First-principles data

With r2SCAN+rVV10, we obtain for CdP$_8$Te (P2, No. 3) a modulus of rigidity (G) of 16 GPa and a modulus of elasticity of 40 GPa.